First-principles data

- HfMn₆Ge₆ (hafnium manganese germanide) (P6/mmm, hexagonal): r²SCAN percent change of axes for 1 percent of volume (a) 0.35, percent change of axes for 1 percent of volume (c) 0.30
- intermetallic Ru₂Co₃Ni (Pm, monoclinic), neutral ruthenium vacancy defect (v_Ru) (site 2 of 4), 36-atom cell, from the pure elements: r²SCAN defect formation energy 1.65 eV